Crystal; Space group; Functional; Calculated smallest direct gap [eV]
Rb2ZnCl4; I4/mmm, No. 139; rSCAN; 4.229